LAK gives Ge in R-3m a conventional cell volume (hexagonal axes, 3 atoms) of 61.13 Å³.
OFR2 gives BeZn3Te4 in P-43m a cell volume (Z = 1) of 211.2 Å³ and a volume per atom of 26.39 Å³.
r²SCAN predicts that Pb3Si3N8 in P-6 has a cell volume V (Z = 1) of 193.2 Å³ and a volume per atom of 13.80 Å³.
r²SCAN predicts that LiCaCd in Pnma has a volume of the conventional unit cell (Z = 4) of 309.2 Å³.